{"formula": "Zn4Ta2O9", "sg": "P-3c1, no. 165", "xc": "HSE06", "conventional cell volume (30 atoms) [Å³]": 329.7}
{"formula": "HfMoSi", "sg": "Pnma, no. 62", "xc": "PBEsol", "unit cell volume (12 atoms) [Å³]": 194.0, "volume per atom [Å³]": 16.17}
{"formula": "Th2PoTe", "sg": "Fm-3m, no. 225", "xc": "r2SCAN", "unit cell volume (16 atoms) [Å³]": 477.4}
{"formula": "AlB4N2P3", "sg": "R3m, no. 160", "xc": "r2SCAN+rVV10", "volume of the unit cell (hexagonal axes) [Å³]": 318.9, "number of formula units Z": 3}
{"formula": "HfPd2Au6", "sg": "C2/m, no. 12", "xc": "PBEsol", "cell volume [Å³]": 300.1, "number of atoms in the cell": 18}
{"formula": "TaGaB", "sg": "P2_1/m, no. 11", "xc": "PBEsol", "remark": "doubtful: it relaxed to a cell whose proportions differ from the given one's by over 8%", "unit cell volume [Å³]": 74.27, "number of formula units Z": 2}
{"formula": "BiInO2Te", "sg": "I4mm, no. 107", "xc": "r2SCAN", "volume of the conventional unit cell (Z = 2) [Å³]": 192.1}
{"formula": "TiNbB4", "sg": "P6/mmm, no. 191", "xc": "r2SCAN", "volume of the unit cell [Å³]": 53.16, "number of formula units Z": 1}
{"formula": "Sr2B5O9Cl", "sg": "Pnn2", "xc": "r2SCAN", "cell volume V (68 atoms) [Å³]": 840.5}
{"formula": "Ga7P2As5", "sg": "R3m", "xc": "SevenNet-l3i5 (machine-learned potential)", "unit cell volume (hexagonal axes, Z = 3) [Å³]": 958.5}
{"formula": "SrReO3", "sg": "Imma", "xc": "r2SCAN", "cell volume [Å³]": 250.0, "number of atoms in the cell": 20}
{"formula": "Ag2ZnSiS4", "sg": "I-4, no. 82", "xc": "HSE06+D3", "cell volume V (Z = 2) [Å³]": 322.4, "volume per atom [Å³]": 20.15}
{"formula": "Cd7S5Se2", "sg": "R3m", "xc": "PBE", "unit cell volume (hexagonal axes) [Å³]": 1157, "number of formula units Z": 3, "volume per atom [Å³]": 27.54}
{"formula": "LaTaO4", "sg": "Pca21", "xc": "r2SCAN", "unit cell volume [Å³]": 654.7, "number of atoms in the cell": 48}
{"formula": "Ni3Ge", "sg": "Pmmn, no. 59", "xc": "r2SCAN", "conventional cell volume (Z = 2) [Å³]": 88.24}
{"formula": "W3Mo2", "sg": "C2/m, no. 12", "xc": "LDA", "unit-cell volume [Å³]": 153.6, "number of formula units Z": 2, "volume per atom [Å³]": 15.36}